With PET-OMat-S (machine-learned potential), we obtain for Mn2C [P63/mmc] a volume of the conventional unit cell (Z = 2) of 53.38 Å³.
With r2SCAN, we obtain for Al2CdAu5 [Immm] a volume of the conventional unit cell of 295.8 Å³ and a number of formula units Z of 2.